Q: What does r2SCAN+rVV10 give for KLaSe2 (space group R-3m)?
A: The abs(C_Q) for La is 19.8 MHz, the highest La NQR frequency is 4.25 MHz, the selenium electric field gradient (V_zz) is 0.49 ×10²¹ V/m² and the Se-site field-gradient asymmetry parameter is 0.00.

Q: What does r²SCAN give for La2NiRu (space group P21/m)?
A: The abs(C_Q) for Ru is 66.6 MHz and the highest Ru NQR frequency is 18.0 MHz.

Q: What does r²SCAN give for La₃Pd₂AgIn₃ (space group P-62m)?
A: The abs(C_Q) for Pd is 270 MHz, the highest Pd NQR frequency is 81.0 MHz, the silver electric field gradient (V_zz) is 1.62 ×10²¹ V/m², the Ag-site field-gradient asymmetry parameter is 0.00, the indium electric field gradient (V_zz) is -8.36 ×10²¹ V/m² and the In-site field-gradient asymmetry parameter is 0.32.

Task: estimate the r2SCAN+rVV10 result for K₂Ba₂US₆ (space group C2/m).
Answer: abs(C_Q) for Ba 45.6 MHz, highest Ba NQR frequency 23.4 MHz, uranium electric field gradient (V_zz) 4.50 ×10²¹ V/m² and U-site field-gradient asymmetry parameter 0.39

Q: What does r²SCAN give for LaCoNi (space group P-6m2)?
A: The abs(C_Q) for Co is 10.5 MHz, the highest Co NQR frequency is 2.13 MHz, the nickel electric field gradient (V_zz) is -2.58 ×10²¹ V/m², the Ni-site field-gradient asymmetry parameter is 0.13, the abs(C_Q) for Ni is 10.1 MHz and the highest Ni NQR frequency is 5.07 MHz.

Task: estimate the r²SCAN result for La₂Ir₄GaSi₃ (space group P-4m2).
Answer: abs(C_Q) for Ga 10.1 MHz and highest Ga NQR frequency 5.04 MHz

Task: estimate the r²SCAN result for La₃BeTiS₇ (space group P6₃).
Answer: abs(C_Q) for Be 0.0096 MHz, highest Be NQR frequency 0.0052 MHz, titanium electric field gradient (V_zz) -6.49 ×10²¹ V/m², Ti-site field-gradient asymmetry parameter 0.74, abs(C_Q) for Ti 38.7 MHz and highest Ti NQR frequency 7.82 MHz

Q: What does r²SCAN give for Pt₂InGa (space group P2₁/m)?
A: The abs(C_Q) for Ga is 20.7 MHz and the highest Ga NQR frequency is 10.4 MHz.

Task: estimate the r²SCAN result for Ag4ZnGa (space group Pmm2).
Answer: abs(C_Q) for Ga 18.1 MHz and highest Ga NQR frequency 9.11 MHz

Task: estimate the r²SCAN result for La₂MgIr₄Sb₃ (space group P-4m2).
Answer: abs(C_Q) for Mg 0.851 MHz and highest Mg NQR frequency 0.255 MHz

Q: What does r²SCAN give for ScMnNi (space group Imma)?
A: The abs(C_Q) for Mn is 34.7 MHz, the highest Mn NQR frequency is 10.2 MHz, the nickel electric field gradient (V_zz) is -2.43 ×10²¹ V/m², the Ni-site field-gradient asymmetry parameter is 0.29, the abs(C_Q) for Ni is 9.53 MHz and the highest Ni NQR frequency is 4.83 MHz.

Task: estimate the r2SCAN+rVV10 result for C₅H₅CuIN₃O₂ (space group P2₁/c).
Answer: abs(C_Q) for I 375 MHz and highest I NQR frequency 99.6 MHz

Task: estimate the r2SCAN+U result for NaNiIrO₄ (space group Imma).
Answer: abs(C_Q) for Ni 11.2 MHz and highest Ni NQR frequency 5.85 MHz

Task: estimate the r²SCAN result for Sc2NSe (space group R-3m).
Answer: abs(C_Q) for N 0.112 MHz, highest N NQR frequency 0.084 MHz, selenium electric field gradient (V_zz) 8.04 ×10²¹ V/m² and Se-site field-gradient asymmetry parameter 0.00

Task: estimate the r2SCAN+U result for V(BF4)2 (space group C2/c).
Answer: abs(C_Q) for B 0.755 MHz and highest B NQR frequency 0.382 MHz

Q: What does r²SCAN give for HfTiTaNb (space group P4mm)?
A: The abs(C_Q) for Ti is 2.50 MHz, the highest Ti NQR frequency is 0.536 MHz, the tantalum electric field gradient (V_zz) is 3.69 ×10²¹ V/m², the Ta-site field-gradient asymmetry parameter is 0.00, the abs(C_Q) for Ta is 283 MHz and the highest Ta NQR frequency is 60.6 MHz.

Q: What does r2SCAN+U give for Sr₂CuO₂F₂ (space group I4/mmm)?
A: The abs(C_Q) for Cu is 37.4 MHz, the highest Cu NQR frequency is 18.7 MHz, the oxygen electric field gradient (V_zz) is 9.68 ×10²¹ V/m², the O-site field-gradient asymmetry parameter is 0.50, the abs(C_Q) for O is 5.99 MHz and the highest O NQR frequency is 1.72 MHz.

Q: What does r²SCAN give for Zr₃PdPt₂ZnAl₂ (space group Amm2)?
A: The abs(C_Q) for Zn is 5.59 MHz, the highest Zn NQR frequency is 1.53 MHz, the aluminum electric field gradient (V_zz) is 0.75 ×10²¹ V/m², the Al-site field-gradient asymmetry parameter is 0.62, the abs(C_Q) for Al is 2.67 MHz and the highest Al NQR frequency is 0.753 MHz.

Task: estimate the r²SCAN result for KYbO₂ (space group P6₃/mmc).
Answer: abs(C_Q) for O 0.453 MHz and highest O NQR frequency 0.136 MHz

Q: What does r²SCAN give for CaAu₁₁Al (space group C2/m)?
A: The abs(C_Q) for Al is 8.72 MHz and the highest Al NQR frequency is 2.54 MHz.

Task: estimate the r²SCAN result for Ba₂Pt₄CuIn₃ (space group P-4m2).
Answer: abs(C_Q) for Cu 3.20 MHz and highest Cu NQR frequency 1.60 MHz

Task: estimate the r²SCAN result for barium metavanadate (space group P2₁/c).
Answer: abs(C_Q) for V 5.38 MHz and highest V NQR frequency 1.14 MHz

Q: What does r²SCAN give for Zr2AuZn (space group P4/mmm)?
A: The abs(C_Q) for Zn is 7.67 MHz and the highest Zn NQR frequency is 2.30 MHz.

Task: estimate the r²SCAN result for ThCr2Si2-type SrCo₂Si₂ (space group I4/mmm).
Answer: abs(C_Q) for Co 34.2 MHz, highest Co NQR frequency 7.34 MHz, silicon electric field gradient (V_zz) 3.27 ×10²¹ V/m² and Si-site field-gradient asymmetry parameter 0.00